Calculated properties

the Ti-V-Ag compound TiV5Ag8 in Amm2 was studied in PBEsol (remark: doubtful), where its volume of the unit cell (Z = 2) equals 436.4 Å³.
the Sc-Zr-Li-Zn compound Sc8Zr2LiZn in I4/mmm was studied in r2SCAN+SOC, where its cell volume V equals 547.0 Å³ and its number of formula units Z equals 2.
the mercury magnesium cadmium telluride Hg2Mg5CdTe8 in Pm was studied in PBEsol, where its conventional cell volume equals 540.7 Å³ and its number of atoms in the cell equals 16.
RuIr2Zn9 in I4/mmm was studied in r²SCAN, where its unit cell volume equals 649.0 Å³, its number of atoms in the cell equals 48 and its volume per atom equals 13.52 Å³.
Within r²SCAN, the Mo-Zn compound MoZn5 in Cmmm is found to have a unit cell volume of 168.5 Å³ and a number of formula units Z of 2.
Within PBEsol, Sc2FeRuCo4C2 in I4/mmm is found to have a volume of the unit cell of 222.4 Å³ and a number of atoms in the cell of 20.
Within r²SCAN, the silver palladium bromide Ag2PdBr6 in C2 is found to have a volume of the unit cell (Z = 2) of 504.0 Å³.
Within rev-vdW-DF2, Mo3S4Se2 in Cm is found to have a unit cell volume of 335.6 Å³ and a number of atoms in the cell of 18.
Within r²SCAN, the barium zirconium oxide Ba4Zr3O10 in I4/mmm is found to have a unit-cell volume (34 atoms) of 534.8 Å³.
InAl2As2P in P3m1 was studied in r²SCAN, where its unit-cell volume (Z = 1) equals 142.8 Å³.
Within PBEsol, the aluminum indium nitride AlInN2 in P-4m2 is found to have a unit-cell volume of 51.08 Å³ and a number of formula units Z of 1.
Cd2HgSSe2 in I-4m2 was studied in PBEsol+D3, where its unit-cell volume (12 atoms) equals 323.3 Å³.